DFT results

ZrBeGe in P63/mmc by DFT-r2SCAN → nearest-neighbour Be–Ge distance 2.18 angstrom, nearest-neighbour Zr–Be distance 2.85 angstrom
Ca2CrO3(PO4) in Cm by r2SCAN+U → nearest-neighbour P–O distance 1.53 angstrom, nearest-neighbour Cr–O distance 1.65 angstrom, nearest-neighbour Ca–O distance 2.28 angstrom
LiIn3Se4 in Pm-3m by linear response in r2SCAN → λ 0.54
Fe2NbGa in P4/mmm by r2SCAN + SOC → μ_orb of Fe (spins ∥ a) 0.044 μB
TaPt in Pmma, (001) surface, 5.0 Å film by DFT-r2SCAN → workfunction 4.22 eV
TiBiS2 in P-6m2, fixed TiBiSe2 cell by DFT-r2SCAN → lowest optical phonon frequency at Γ (imaginary shown as negative) -54.32 cm⁻¹
Sr7Br2Cl12 in P-6 by r2SCAN+rVV10 shifted to the HSE06 gap → photon energy at which the direct absorption coefficient reaches 1 μm⁻¹ 6.09 eV, calculated absorption edge offset above Eg 0.03 eV, photon energy at which the direct absorption coefficient reaches 10 μm⁻¹ 6.58 eV, absorption coefficient at 589 nm from direct transitions 0.00 per μm, ideal solar cell efficiency for a 0.5 μm thick absorber with direct absorption only 0.0 %
La3NiGa3 in C2/m by DFT-r2SCAN → La 5d orbital occupancy per atom 2.1, barycentre of the filled part of the La 5d band referenced to the Fermi energy -1.69 eV, La 4f orbital occupancy per atom 0.1, barycentre of the filled part of the La 4f band referenced to the Fermi energy -1.10 eV, Ni 3d orbital occupancy per atom 8.8, barycentre of the filled part of the Ni 3d band referenced to the Fermi energy -1.76 eV
WMoO6 in P21/c by DFT-HSE06 → magnetization M 0.00 μB/atom
CaFeAsF in P4/nmm, temp. 600 K by DFT-r2SCAN → median free path of the heat carriers 9.0 nm, median vg of heat-carrying phonons 2.4 km s⁻¹, median τph (heat carriers) 4.3 ps
MnFe2PtNi2 in Pmmm by DFT-r2SCAN → magnetization M 1.87 μB/atom
sulvanite-type copper tantalum sulfide, N_S defect by r2SCAN with HSE06 band edges (remark: further charges may be stable) → unpaired electron count at charge 0 1, unpaired electron count at charge -1 0.00